Calculations on La4Mn3CoSi4 (Pmm2) with MACE-MPA-0 (machine-learned potential) yield a unit-cell volume of 251.7 Å³, a number of formula units Z of 1 and a volume per atom of 20.98 Å³. With optB88-vdW, we obtain for monoclinic GaInZnGeN4 (No. 6) a unit-cell volume (8 atoms) of 104.0 Å³. Calculations on hexagonal TiSiC2 (No. 186) with MACE-MPA-0 (machine-learned potential) yield a unit-cell volume of 92.51 Å³, a number of formula units Z of 2 and a volume per atom of 11.56 Å³. With MACE-MPA-0 (machine-learned potential), we obtain for γ-CuI (F-43m) a cell volume of 225.3 Å³, a number of atoms in the cell of 8 and a volume per atom of 28.16 Å³. Calculations on trigonal InGa2Sb3 (No. 156) with GGA-PBEsol yield a unit cell volume (6 atoms) of 182.9 Å³ and a volume per atom of 30.48 Å³. With GGA-PBEsol, we obtain for NaMnO2 (P-1) a unit cell volume of 42.76 Å³ and a number of atoms in the cell of 4. Calculations on MoTeSe (Pnnm) with r²SCAN+rVV10 yield a conventional cell volume of 278.6 Å³, a number of formula units Z of 4 and a volume per atom of 23.22 Å³. With PET-MAD-S 1.6 (machine-learned potential), we obtain for CsCl-type RhMg a cell volume (2 atoms) of 29.41 Å³. With GGA-PBEsol, we obtain for cubic WO3 a cell volume (Z = 1) of 55.21 Å³ and a volume per atom of 13.80 Å³. With r²SCAN+rVV10, we obtain for monoclinic Cu2YBr6 (No. 12) a unit cell volume of 486.9 Å³ and a number of atoms in the cell of 18. Calculations on orthorhombic Na6Cl5Br (No. 65) with GGA-PBE yield a unit cell volume (24 atoms) of 569.3 Å³ and a volume per atom of 23.72 Å³. With LAK, we obtain for trigonal Al3InAs3P (No. 156) a cell volume (8 atoms) of 194.3 Å³. Calculations on Zn2SiO4-III (No. 62) with r²SCAN yield a conventional cell volume (Z = 4) of 346.6 Å³. Calculations on monoclinic Al2CdGeSbAs3 (No. 8) with LDA yield a unit cell volume of 393.6 Å³ and a number of formula units Z of 2. With r²SCAN, we obtain for monoclinic ScNaO2 (No. 15) a unit-cell volume (Z = 8) of 362.9 Å³. Calculations on ScGe2NbO8 (I-4m2) with MACE-MPA-0+D3(BJ) (machine-learned potential) yield a conventional cell volume of 275.7 Å³, a number of formula units Z of 2 and a volume per atom of 11.49 Å³. With r²SCAN, we obtain for monoclinic Cu3Zn3As4O16 (No. 14) a volume of the unit cell (Z = 2) of 623.5 Å³. Calculations on hexagonal ZrBe5 (No. 191) with LDA yield a unit cell volume (6 atoms) of 59.69 Å³. Calculations on monoclinic HfSSe (No. 12) with rev-vdW-DF2 yield a volume of the unit cell of 285.6 Å³ and a number of formula units Z of 4. With r²SCAN+SOC, we obtain for monoclinic Mo6Ta4TiZr (No. 12) a unit-cell volume of 402.2 Å³ and a number of formula units Z of 2. With SevenNet-0 (machine-learned potential), we obtain for Mo2CoNi (Pmmm) a cell volume (Z = 1) of 52.60 Å³. With r²SCAN+U, we obtain for trigonal Ni2BaF6 (No. 162) a volume of the unit cell of 136.7 Å³ and a number of atoms in the cell of 9. Calculations on monoclinic TiGeSiO6 (No. 3) with rigid-ion Morse (force field) yield a volume of the unit cell (9 atoms) of 149.6 Å³. Calculations on orthorhombic PbSbO2I (No. 63) with AM05 yield a unit cell volume (20 atoms) of 435.5 Å³. Calculations on tetragonal AlCo2Mn2Ti2Ge (No. 115) with r²SCAN (remark: doubtful) yield a volume of the unit cell of 107.0 Å³, a number of atoms in the cell of 8 and a volume per atom of 13.37 Å³. With GGA-PBEsol, we obtain for monoclinic Al3In2As4Sb (No. 8) a unit cell volume of 521.8 Å³ and a number of formula units Z of 2. With GFN1-xTB (tight binding), we obtain for diamond-cubic Ge (Fd-3m) a unit cell volume (8 atoms) of 195.0 Å³. Calculations on orthorhombic ZnMgSrSb2 (No. 36) with PET-MAD-S 1.6 (machine-learned potential) yield a unit-cell volume of 544.4 Å³ and a number of atoms in the cell of 20. With GGA-PBE, we obtain for Ca8ZnSnO10 (R-3m) a unit cell volume (hexagonal axes) of 838.8 Å³, a number of formula units Z of 3 and a volume per atom of 13.98 Å³. With r²SCAN+U, we obtain for trigonal AlBe3CuO5 (No. 156) a cell volume V of 80.10 Å³ and a number of formula units Z of 1. Calculations on CaPbTi2O6 (Pmn21) with r²SCANh yield a unit cell volume (20 atoms) of 234.0 Å³. Calculations on orthorhombic TiGeO4 (No. 31) with GGA-PBEsol yield a unit cell volume of 118.9 Å³, a number of formula units Z of 2 and a volume per atom of 9.905 Å³.